When a hydrogen interstitial in orthorhombic Ca2Ge (in the growth that favours it most) is calculated with r²SCAN with HSE06 band edges, the energy of formation for net charge +1 with the electron chemical potential at the VBM is 0.78 eV and the energy of formation for net charge -1 with the electron chemical potential at the VBM is 1.01 eV.
When NiFe2Br8 (space group C2/m) is calculated with r²SCAN+U+rVV10, the minimum Fe–Br interatomic distance is 2.29 Å and the minimum Ni–Br interatomic distance is 2.56 Å.
We ran r²SCAN+rVV10 shifted to the HSE06 gap on Cs2HgSb4S8 (space group P-1) and found that its principal refractive index at 589 nm (axis inclined 35° to c) is 2.59, its index of refraction at 28° to the a-axis for a wavelength of 589 nm is 2.72 and its real part of the refractive index at 589 nm with the electric field 39° off the b axis is 2.81.
When Ge4SiSe6 (space group Cc) is calculated with r²SCAN+rVV10, the calculated density is 4.37 g/cm³, the energy relative to the most stable decomposition products is 131 meV/atom and the cohesive energy per atom is 3.56 eV/atom.
When HfTaC2 (space group P4/mmm) is calculated with r²SCAN, the calculated density is 13.59 g/cm³, the energy relative to the most stable decomposition products is 27 meV/atom, the cohesive energy per atom is 8.29 eV/atom and the total DOS at the Fermi energy is 0.26 per eV per atom. In experiments on Ta0.5Hf0.5C (alloy, rock salt, Fm-3m), the density is 13.6 g/cm³ (X-ray diffraction).
When LaTiNO2 (space group I212121) is calculated with r²SCAN+D3(BJ), the minimum optical phonon frequency ω_min at the Γ point (imaginary modes negative) is 29.76 cm^-1, the average high-frequency dielectric constant is 7.710 and the n_avg (long-wavelength limit, mean over directions) is 2.777.
We ran r²SCAN with HSE06 band edges on fluorine substituting for oxygen in CaWO4 (space group I41/a) (remark: further charges may be stable) and found that its (+/0) CTL above the VBM is 4.13 eV and its (+/0) CTL below the CBM is 1.55 eV.
When nitrogen substituting for oxygen in BaNiO2 (space group Cmcm) is calculated with r²SCAN with HSE06 band edges, the ZPL energy for hole capture by the -1 charge state is 1.60 eV, the lattice reorganization energy λ (h⁺ capture, initial q = -1) is 0.46 eV, the crossing-point barrier for nonradiative multiphonon hole capture by the center in charge state -1 is 0.71 eV and the free-to-bound emission peak (radiative hole capture, initial q = -1) is 1.14 eV.